## o-Zr3N4, at 300 K
DFT-r2SCAN results
median mean free path Λ of thermal energy carriers: 11 nm
median v_g of heat-carrying phonons: 2.9 km s⁻¹
median phonon scattering time for heat-carrying modes: 3.8 ps

## titanite-type CaGe2O5 in C2/c, at 600 K
DFT-r2SCAN results
median mean free path Λ of thermal energy carriers: 11 nm
median v_g of heat-carrying phonons: 3.8 km s⁻¹
median phonon scattering time for heat-carrying modes: 2.3 ps

## SrCa3Se4 in Cmmm, at 600 K
r²SCAN+rVV10 results
median mean free path Λ of thermal energy carriers: 19 nm
median v_g of heat-carrying phonons: 2.4 km s⁻¹
median phonon scattering time for heat-carrying modes: 8.4 ps

## Al1 Ga1 Li2 Se4 in I-4, at 300 K
DFT-r2SCAN results
median mean free path Λ of thermal energy carriers: 130 nm
median v_g of heat-carrying phonons: 2.2 km s⁻¹
median phonon scattering time for heat-carrying modes: 51 ps

## Al2 Ca2 O5 in Fmmm, at 600 K
DFT-r2SCAN results
median mean free path Λ of thermal energy carriers: 7.9 nm
median v_g of heat-carrying phonons: 4.3 km s⁻¹
median phonon scattering time for heat-carrying modes: 1.6 ps

## clinopyroxene CaZnGe2O6 in C2/c, at 300 K
DFT-r2SCAN results
median mean free path Λ of thermal energy carriers: 23 nm
median v_g of heat-carrying phonons: 3.1 km s⁻¹
median phonon scattering time for heat-carrying modes: 6.7 ps

## alpha-NbO2 in I41/a, at 300 K
DFT-r2SCAN results
median mean free path Λ of thermal energy carriers: 26 nm
median v_g of heat-carrying phonons: 3.6 km s⁻¹
median phonon scattering time for heat-carrying modes: 7.3 ps

## As4 Ba2 Ga2 Sr1 in C2/m, at 300 K
r²SCAN+rVV10 results
median mean free path Λ of thermal energy carriers: 20 nm
median v_g of heat-carrying phonons: 1.9 km s⁻¹
median phonon scattering time for heat-carrying modes: 9.9 ps